With r2SCAN with spin–orbit coupling, we obtain for AlFeOsTa (F-43m) a valence split off energy of 0.022 eV, a valence spin splitting of 11 meV, a conduction spin splitting of 0.00 meV and a conduction spin splitting coefficient α of 0.09 eV Å. With r2SCAN with spin–orbit coupling, we obtain for Nb3O24P6Rh (R3) a valence split off energy of 0.21 eV, a valence spin splitting of 16 meV, a valence spin splitting coefficient α of 0.07 eV Å, a conduction spin splitting of 10 meV and a conduction spin splitting coefficient α of 0.10 eV Å. With r2SCAN with spin–orbit coupling, we obtain for ordered Mg0.2Cd0.8Se (I-4) a valence split off energy of 0.36 eV, a valence spin splitting of 0.00 meV and a conduction spin splitting of 0.00 meV.